Computed values

Ca16PtS15 [Im-3m, #229]
functional: DFT (r2SCAN)
net magnetic moment: 0.00 μB per formula unit

As3Ca2CoNi2 [Immm, #71]
functional: DFT (r2SCAN)
remark: the magnetic order is undecided
net magnetic moment: 0.69 μB per formula unit

O6TaTiV2 [R3, #146]
functional: hybrid DFT (HSE06)
remark: doubtful; another spin order may be lower
net magnetic moment: 5.00 μB per formula unit

Rb2As3 [Fmmm]
functional: r²SCAN+rVV10
net magnetic moment: 0.00 μB per formula unit

CoCu5 [Cmmm, #65]
functional: WC
remark: another spin order may be lower
net magnetic moment: 1.28 μB per formula unit

ZnZr7 [Cmm2, #35]
functional: DFT-PBEsol
net magnetic moment: 0.00 μB per formula unit

Ca7Ir2NiO12 [R32, #155]
functional: PBE+U
net magnetic moment: 0.00 μB per formula unit

CoNiPdPt [P2/m, #10]
functional: r²SCAN+rVV10
remark: another spin order may be lower
net magnetic moment: 3.46 μB per formula unit

As4BaK5Nb [Cc, #9]
functional: DFT (r2SCAN)
net magnetic moment: 0.00 μB per formula unit

Al3Ba2Cu6Eu [C2/m, #12]
functional: DFT-PBEsol
remark: another spin order may be lower
net magnetic moment: 7.03 μB per formula unit

Mg4Zn4As2Te3Se2 [R3m]
functional: r²SCAN+rVV10
net magnetic moment: 0.00 μB per formula unit

HfReSi [P-62m, #189]
functional: DFT-PBE
net magnetic moment: 0.00 μB per formula unit

Pt3Rb2Se4 [C2/m, #12]
functional: HSEsol
net magnetic moment: 0.00 μB per formula unit

PrUN2 [R-3m]
functional: DFT (r2SCAN)
remark: 4f moments left out
net magnetic moment: 0.00 μB per formula unit

Hf3NbSe8 [R-3m, #166]
functional: r²SCAN+rVV10
net magnetic moment: 0.00 μB per formula unit

CuO6PtSr3 [C2/c, #15]
functional: DFT (r2SCAN)
remark: other calculations of this phase find no net moment
net magnetic moment: 1.00 μB per formula unit